Calculated properties

We ran PBEsol on EuAgAl3 [I4mm] and found that its S-wave velocity of the polycrystalline material is 2.602 km/s and its ΘD (elastic) is 316.2 K.
When Sc3Cu4Ga2 [C2/m] is calculated with r²SCAN, the compression modulus is 103 GPa.
When Sr2MgS3 [P-3m1] is calculated with r²SCAN, the elastic tensor component C13 is 37.56 GPa, the elastic tensor component C33 is 107.7 GPa, the elastic tensor component C44 is 41.03 GPa, the ν (Hill average) is 0.263, the longitudinal acoustic velocity (polycrystalline average) is 5.516 km/s and the S-wave velocity of the polycrystalline material is 3.128 km/s.
We ran r2SCAN+rVV10 on Fddd SrN6(011) on P-3m1 CaZn2As2(10-11) and found that its W_sep is 0.376 J m⁻², its shortest distance across the interface is 2.24 Å and its interface dipole barrier is -0.317 eV.
We ran HSE06 on K2Li4BiSb [Pmm2] (uniaxial strain ∥ [001]: -2.25%, transverse dimensions constant) and found that its frequency of the lowest Γ-point optical mode (negative values denote imaginary frequencies) is 64.88 cm^-1.
When La2Zn3Sn [Fmmm] is calculated with r²SCAN, the zz component of the Sn electric-field-gradient tensor in its principal axis system is -3.32 ×10²¹ V/m² and the ηQ(Sn) is 0.25.
We ran r²SCAN on GdCuO2 [P63/mmc] and found that its averaged Gd self-IFC is 201 N/m, its averaged Cu self-IFC is 186 N/m and its averaged O self-IFC is 191 N/m.
We ran r²SCAN on Y3Ni2RuAl3 [P-62m] (remark: the crystal is unstable) and found that its energy released on reaction with solid magnesium is 1.03 eV per Mg atom.
When Nb5N4 [I4/m] is calculated with r²SCAN, the mean atomic volume is 11.6 Å3/atom.
When BaAg4Sb2 [R-3m] is calculated with MACE-MPA-0 (machine-learned potential), the frequency of the lowest Γ-point optical mode (negative values denote imaginary frequencies) is 37.34 cm^-1.
We ran r²SCAN on C on As's site next to Te on As's site in CuAu-I ordered InGaAs2 [P-4m2] (an ordered alloy) and found that its complex binding energy (positive means attraction) for C_As^{-} + Te_As^{+} -> (C_As-Te_As)^{0} is 0.37 eV.
When conduction-band electrons in monoclinic Cd(OH)2 is calculated with r2SCAN + SOC, the peak relaxation-time-normalized power factor at 300 K is 2.4 ×10¹⁰ W/(m K² s), the peak relaxation-time-normalized power factor at 600 K is 6.7 ×10¹⁰ W/(m K² s) and the peak relaxation-time-normalized power factor at 900 K is 12 ×10¹⁰ W/(m K² s).
When InAl3AsSb3 [Pmm2] (keeping the InAl3PSb3 lattice) is calculated with PBEsol, the mean nearest-neighbour distance is 2.601 Å and the average As-site bond length (4 nearest neighbors) is 2.510 Å.
We ran G₀W₀@r2SCAN, with r2SCAN's spin-orbit correction on BeCdSn2P4 [I-4] (light: 520, lifetime: 1, gap: G0W0, bands: semilocal) and found that its computed bandgap of the PV cell absorber is 1.65 eV.
We ran r2SCAN with HSE06 band edges on Mg incorporated on the Ga sublattice in SrGa2O4 [P21] (Wyck. 2a, frac. coords. 0.29 0.33 0.81) and found that its zero-phonon line (ZPL) for electron capture at q = 0 is 3.41 eV, its lattice relaxation energy for electron capture by the 0 charge state is 1.21 eV, its avg. phonon energy (e⁻ capture at q = 0) is 52 meV, its lower bound to the Huang-Rhys S factor for electron capture at a centre in charge state 0 is 23.3, its classical electron capture barrier for charge state 0 is 1.00 eV and its peak photon energy emitted if electron capture by the 0 charge state is radiative is 2.20 eV.
We ran r2SCAN+rVV10 with HSE06 band edges on the NiSb2(110)/Y2Si2O7(010) interface (remark: this method failed a lab check: a barrier's change between two metals on one substrate) and found that its n-type barrier height is 3.11 eV and its p-type barrier height is 3.50 eV.